crystal & symmetry & functional & calculated minimum direct band gap [eV] \\
\hline
In$_2$PAs & Cm & HSE06 & 0.871 \\